{"compound": "Sc4BBr3Cl2", "space_group": "C2/m", "system": "(010) surface, 5.4 Å thick", "method": "r2SCAN", "DOS within ~0.2 eV of EF [states/eV per atom]": 0.658}